First-principles data

r²SCAN predicts that Ba₂Ir₇O₁₈ [P-1] has a DOS at E_F with SOC of 0.45 per eV per atom.
r²SCAN gives half-Heusler MgCuSb a DOS at E_F with SOC of 0.11 per eV per atom.
r²SCAN+rVV10 predicts that BaZn₃Sb₃ [P6₃/m] has a DOS at E_F with SOC of 0.36 per eV per atom.
r²SCAN gives TlCu6O8I [Fm-3m] a DOS at E_F with SOC of 0.25 per eV per atom.
r²SCAN predicts that Pt₆InAs [P4/mmm] has a DOS at E_F with SOC of 0.69 per eV per atom.
r²SCAN predicts that Pt₇SnP₂ [I4/mmm] has a DOS at E_F with SOC of 0.30 per eV per atom.
r²SCAN gives HfZr₃As₄ [P3m1] a DOS at E_F with SOC of 0.32 per eV per atom.
r²SCAN gives ScZr₄Ni₅Sn₅ [R3m] a DOS at E_F with SOC of 0.30 per eV per atom.
r²SCAN predicts that Y2NbPt9 [P4/mmm] has a DOS at E_F with SOC of 0.31 per eV per atom and an atomization energy per atom with SOC of 5.99 eV per atom.
r²SCAN predicts that TiIrAuZn [P4mm] has a DOS at E_F with SOC of 0.48 per eV per atom.
r²SCAN predicts that Y₂In₃Sn₃ [Pmmm] has a DOS at E_F with SOC of 0.43 per eV per atom.
r²SCAN predicts that ScPt2In7 [I4/mmm] has a DOS at E_F with SOC of 0.39 per eV per atom.
r²SCAN predicts that Ca₈IrAu₂ [Cm] has a DOS at E_F with SOC of 0.54 per eV per atom.
r²SCAN predicts that TaMoIrPt [Pmmm] has a DOS at E_F with SOC of 0.44 per eV per atom.
r²SCAN predicts that Ti₂ZnSb₃ [P-4m2] has a DOS at E_F with SOC of 0.57 per eV per atom.
r²SCAN predicts that Zr2Pt3Al5 [Cmc21] has a DOS at E_F with SOC of 0.39 per eV per atom and an atomization energy per atom with SOC of 5.50 eV per atom.
r²SCAN gives CoIr3 [P63/mmc] a DOS at E_F with SOC of 0.90 per eV per atom and an atomization energy per atom with SOC of 5.91 eV per atom.
r²SCAN predicts that Ca5LaTl6 [Cmmm] has a DOS at E_F with SOC of 0.50 per eV per atom.
r²SCAN gives TaNbW₁₄ [Cmmm] a DOS at E_F with SOC of 0.33 per eV per atom and an atomization energy per atom with SOC of 7.56 eV per atom.
r²SCAN predicts that CuInSn [F-43m] has a DOS at E_F with SOC of 0.34 per eV per atom.